Simulation summary

formula; symmetry; case; functional; remark; result
Hf₃Ir₅B₂; P4/mbm; -; DFT (r2SCAN); -; DOS at the Fermi level 0.23 per eV per atom
In₄AlGaP₂As₄; Cm; +1.5% biaxial strain in the (001) plane, other dimensions held; DFT (PBEsol); -; softest optical mode frequency at q = 0 (negative if unstable) 44.00 1/cm
BaGdAgTe₂Se; Cmcm; -; r2SCAN+rVV10; -; absolute local spin moment on Gd including SOC 6.98 μB
orthorhombic Y₂TiO₅; -; -; DFT (r2SCAN); -; "band gap pressure coefficient 10.7 meV/GPa; theoretical change in band gap per unit volumetric strain -1.57 eV; theoretical rate of change of the minimum vertical gap with the natural logarithm of volume -1.45 eV; bulk modulus 147 GPa"
neodymium oxytelluride (101) on top of germanium(111); -; -; r2SCAN+rVV10; -; "W_sep 0.609 J/m^2; d_min (film–substrate) 3.14 Å; interface dipole -1.70 eV"
Ca₃Ni₂O₅; Immm; -; rVV10; doubtful: it includes the strain energy of another functional's geometry; enthalpy of formation -2.32 eV/atom
Ti₂Pd₂Zn₃; C2/m; -; DFT (r2SCAN); -; "stiffness matrix element C11 221 GPa; stiffness matrix element C12 108 GPa; stiffness matrix element C13 57.9 GPa; stiffness matrix element C22 260 GPa; stiffness matrix element C23 70.8 GPa; stiffness matrix element C33 205 GPa"
Zr₂NiRuSb₂; I4̄2d; -; r2SCAN+SOC; The undoped crystal's own electrons and holes change the coefficient by 10 μV/K or more up to 10¹⁸ per cm³ at 600 K and up to 10¹⁹ at 900 K, and the second set's often at heavier doping and lower temperature too. Those values, of which some even have their sign reversed, hang on the gap, and on giving electrons and holes the same relaxation time. HSE06 gives these bands a gap of 0.83 eV; "intrinsic σ/τ at room temperature 8.1e-06 ×10¹⁸ per Ω m s; intrinsic σ/τ at 600 K 0.012 ×10¹⁸ per Ω m s; intrinsic σ/τ at 900 K 0.20 ×10¹⁸ per Ω m s"
CsTiVBr₆; C2; -; r2SCAN+U+rVV10; -; volume 35.6 Å³/atom
a-Ta₀.₇Y₀.₃O₂.₂ gate dielectric on germanium; -; -; dielectric-dependent PBE0; "a learned potential made the glass; this method failed its lab check"; theoretical band-gap energy of the gate insulator 5.854 eV
TiHfSSe₃; P3m1; -; rVV10; -; softest optical mode frequency at q = 0 (negative if unstable) 24.91 1/cm
Rb₄PoS; R3̄m; -; r2SCAN shifted to the HSE06 gap+SOC; -; "refractive index for 589 nm light polarised normal to the c axis 2.11; refractive index nc at 589 nm 2.21"
CoAl₃; P6₃/mmc; +0.75% uniaxial strain along [0001]; MEAM (force field); -; "total energy per atom referenced to zero strain 0.437 meV atom⁻¹; σ (uniaxial, tension positive) 1.312 GPa"
Zr₄Pt₂In₅; P2/m; -; DFT (r2SCAN); -; "stiffness matrix element C11 169 GPa; stiffness matrix element C12 55.4 GPa; stiffness matrix element C13 73.0 GPa; stiffness matrix element C22 119 GPa; stiffness matrix element C23 95.0 GPa; stiffness matrix element C33 192 GPa"
In₄AsP₃; P4̄3m; temperature: 300; r2SCAN+rVV10; -; lattice thermal conductivity along [001] at room temperature obtained by solving the BTE with r2SCAN force constants 40.76 W/(m K)
Ba3Mn2O6; I4/mmm; -; r2SCAN+U; -; "average atomic basin volume of barium from Bader analysis 22.6 Å3; average atomic basin volume of manganese from Bader analysis 9.8 Å3; average atomic basin volume of oxygen from Bader analysis 13.7 Å3"